- Co5Ag2Cu [P3m1]: MACE-MPA-0 (machine-learned potential) c44 36.36 GPa, polycrystalline Poisson's ratio ν (Hill average) 0.332
- UFe2P2 [#129]: MACE-MPA-0 (machine-learned potential) c44 76.58 GPa, polycrystalline Poisson's ratio ν (Hill average) 0.318, longitudinal wave speed cL in a polycrystal 5.139 km/s, shear sound speed (polycrystalline) 2.655 km/s, θD from elastic constants 372.5 K
- Co5PdFe2 [#160]: SevenNet-l3i5 (machine-learned potential) c44 47.46 GPa, polycrystalline Poisson's ratio ν (Hill average) 0.313, longitudinal wave speed cL in a polycrystal 5.105 km/s, shear sound speed (polycrystalline) 2.663 km/s, θD from elastic constants 389.7 K
- Mg2Zn5STe6 [#160]: PET-OMat-S (machine-learned potential) c44 14.74 GPa, polycrystalline Poisson's ratio ν (Hill average) 0.312, longitudinal wave speed cL in a polycrystal 3.675 km/s, shear sound speed (polycrystalline) 1.921 km/s, θD from elastic constants 207.1 K
- CaZrPt2Al [I-4m2]: PET-OMAD-S (machine-learned potential) c44 23.91 GPa, polycrystalline Poisson's ratio ν (Hill average) 0.400
- TlZnSbBr6 [#149]: PET-OMAD-S (machine-learned potential) c44 7.08 GPa, polycrystalline Poisson's ratio ν (Hill average) 0.359, longitudinal wave speed cL in a polycrystal 2.229 km/s, shear sound speed (polycrystalline) 1.047 km/s, θD from elastic constants 109.0 K
- Zr2Ni3Cu3 [R32]: MACE-MPA-0 (machine-learned potential) c44 45.56 GPa, polycrystalline Poisson's ratio ν (Hill average) 0.398, longitudinal wave speed cL in a polycrystal 4.853 km/s, shear sound speed (polycrystalline) 1.996 km/s, θD from elastic constants 278.0 K
- Mo2Ti3Hf2N7 [#160]: PET-OMat-S (machine-learned potential) c44 167.5 GPa, polycrystalline Poisson's ratio ν (Hill average) 0.312, longitudinal wave speed cL in a polycrystal 6.794 km/s, shear sound speed (polycrystalline) 3.554 km/s, θD from elastic constants 543.5 K
- Ti4Fe3Ir [#123]: DFT (PBEsol) c44 75.10 GPa, polycrystalline Poisson's ratio ν (Hill average) 0.328, longitudinal wave speed cL in a polycrystal 6.076 km/s, shear sound speed (polycrystalline) 3.072 km/s, θD from elastic constants 436.2 K
- YSi2NbO8 [#119]: PET-OMat-S (machine-learned potential) c44 85.36 GPa, polycrystalline Poisson's ratio ν (Hill average) 0.302, longitudinal wave speed cL in a polycrystal 8.341 km/s, shear sound speed (polycrystalline) 4.439 km/s, θD from elastic constants 656.1 K
- BaCdBiH [#129]: SevenNet-l3i5 (machine-learned potential) c44 3.25 GPa, polycrystalline Poisson's ratio ν (Hill average) 0.407, longitudinal wave speed cL in a polycrystal 2.396 km/s, shear sound speed (polycrystalline) 0.947 km/s, θD from elastic constants 107.0 K
- RbYTe2 [#160]: PET-OMat-S (machine-learned potential) c44 13.91 GPa, polycrystalline Poisson's ratio ν (Hill average) 0.261, longitudinal wave speed cL in a polycrystal 3.154 km/s, shear sound speed (polycrystalline) 1.794 km/s, θD from elastic constants 176.4 K
- Ba3HfTi2O9 [P-3m1]: DFT (PBEsol) c44 110.8 GPa, frequency of the highest optical mode at Γ in the computed cell 776.8 cm⁻¹, polycrystalline Poisson's ratio ν (Hill average) 0.238, longitudinal wave speed cL in a polycrystal 6.789 km/s, shear sound speed (polycrystalline) 3.979 km/s, θD from elastic constants 557.2 K
- Ag7Cu [#139]: DFT (PBEsol) c44 55.62 GPa, polycrystalline Poisson's ratio ν (Hill average) 0.367, longitudinal wave speed cL in a polycrystal 4.022 km/s, shear sound speed (polycrystalline) 1.845 km/s, θD from elastic constants 245.5 K
- Zr2NiAl8 [#123]: MACE-MPA-0 (machine-learned potential) c44 84.23 GPa, polycrystalline Poisson's ratio ν (Hill average) 0.233, longitudinal wave speed cL in a polycrystal 7.161 km/s, shear sound speed (polycrystalline) 4.227 km/s, θD from elastic constants 549.0 K
- SrMgCoGa2 [#123]: DFT (r2SCAN) (remark: doubtful) c44 18.48 GPa, frequency of the highest optical mode at Γ in the computed cell 385.5 cm⁻¹, maximum atom-resolved spin moment 0.910 μB, polycrystalline Poisson's ratio ν (Hill average) 0.255, longitudinal wave speed cL in a polycrystal 4.740 km/s, shear sound speed (polycrystalline) 2.717 km/s
- half-Heusler ZrPtPb: AM05 c44 57.95 GPa, polycrystalline Poisson's ratio ν (Hill average) 0.315, longitudinal wave speed cL in a polycrystal 4.064 km/s, shear sound speed (polycrystalline) 2.113 km/s, θD from elastic constants 250.5 K
- LaLu4AgS8 [R3m]: PET-OMat-S (machine-learned potential) c44 14.99 GPa, polycrystalline Poisson's ratio ν (Hill average) 0.359, longitudinal wave speed cL in a polycrystal 3.882 km/s, shear sound speed (polycrystalline) 1.818 km/s, θD from elastic constants 206.7 K
- ScAgSe2 [#164]: DFT (r2SCAN) c44 12.51 GPa, polycrystalline Poisson's ratio ν (Hill average) 0.357, longitudinal wave speed cL in a polycrystal 4.065 km/s, shear sound speed (polycrystalline) 1.914 km/s, θD from elastic constants 229.5 K
- Mg5PbSSe5 [#146]: PET-OMAD-S (machine-learned potential) c44 13.02 GPa, polycrystalline Poisson's ratio ν (Hill average) 0.381, longitudinal wave speed cL in a polycrystal 3.739 km/s, shear sound speed (polycrystalline) 1.639 km/s, θD from elastic constants 183.4 K
- Ga5As2Bi3 [#119]: PET-MAD-S 1.6 (machine-learned potential) c44 40.61 GPa, polycrystalline Poisson's ratio ν (Hill average) 0.245, longitudinal wave speed cL in a polycrystal 3.685 km/s, shear sound speed (polycrystalline) 2.141 km/s, θD from elastic constants 232.5 K
- Ni2S3 [R-3]: MACE-MPA-0 (machine-learned potential) c44 25.59 GPa, polycrystalline Poisson's ratio ν (Hill average) 0.327, longitudinal wave speed cL in a polycrystal 5.254 km/s, shear sound speed (polycrystalline) 2.665 km/s, θD from elastic constants 355.8 K
- Cd2Al [P-62m]: DFT (PBEsol) c44 4.52 GPa, polycrystalline Poisson's ratio ν (Hill average) 0.465, longitudinal wave speed cL in a polycrystal 3.050 km/s, shear sound speed (polycrystalline) 0.780 km/s, θD from elastic constants 97.30 K
- ScZr4In5 [#123]: PET-OMat-S (machine-learned potential) c44 69.54 GPa, polycrystalline Poisson's ratio ν (Hill average) 0.277, longitudinal wave speed cL in a polycrystal 4.458 km/s, shear sound speed (polycrystalline) 2.474 km/s, θD from elastic constants 291.6 K
- Mg2PAt [#122]: PET-MAD-S 1.6+D3(BJ) (machine-learned potential) c44 17.66 GPa, polycrystalline Poisson's ratio ν (Hill average) 0.321, longitudinal wave speed cL in a polycrystal 3.469 km/s, shear sound speed (polycrystalline) 1.780 km/s, θD from elastic constants 189.1 K
- Cd3Zn4O7 [#160]: DFT (PBEsol) c44 15.74 GPa, polycrystalline Poisson's ratio ν (Hill average) 0.406, longitudinal wave speed cL in a polycrystal 4.947 km/s, shear sound speed (polycrystalline) 1.970 km/s, θD from elastic constants 279.3 K
- Sc6TeS12 [R-3]: SevenNet-0 (machine-learned potential) c44 25.69 GPa, polycrystalline Poisson's ratio ν (Hill average) 0.354, longitudinal wave speed cL in a polycrystal 5.588 km/s, shear sound speed (polycrystalline) 2.653 km/s, θD from elastic constants 321.6 K
- InSbSe2 [R-3m]: DFT (r2SCAN) c44 35.83 GPa, polycrystalline Poisson's ratio ν (Hill average) 0.265, longitudinal wave speed cL in a polycrystal 3.413 km/s, shear sound speed (polycrystalline) 1.929 km/s, θD from elastic constants 212.3 K
- Cd4ZnS3Se2 [R3m]: PET-OMAD-S (machine-learned potential) c44 15.03 GPa, polycrystalline Poisson's ratio ν (Hill average) 0.362, longitudinal wave speed cL in a polycrystal 4.004 km/s, shear sound speed (polycrystalline) 1.864 km/s, θD from elastic constants 214.0 K
- BaSrLa4Cd2O10 [#97]: SevenNet-l3i5+D3(BJ) (machine-learned potential) c44 5.15 GPa, polycrystalline Poisson's ratio ν (Hill average) 0.393
- InB2P2As [#156]: PET-OMAD-S (machine-learned potential) c44 51.50 GPa, polycrystalline Poisson's ratio ν (Hill average) 0.278, estimated Vickers hardness (empirical correlation) 7.829 GPa, longitudinal wave speed cL in a polycrystal 5.999 km/s, shear sound speed (polycrystalline) 3.328 km/s, θD from elastic constants 436.5 K
- Y3Tl [Pm-3m]: hybrid DFT (HSE06) c44 23.50 GPa, polycrystalline Poisson's ratio ν (Hill average) 0.299, longitudinal wave speed cL in a polycrystal 3.357 km/s, shear sound speed (polycrystalline) 1.797 km/s, θD from elastic constants 194.4 K